Within DFT (r2SCAN), orthorhombic Zn2Mg3Se2Te3 (Imm2, orthorhombic) is found to have a lowest optical phonon at the zone centre (negative if imaginary) of 38.31 cm⁻¹.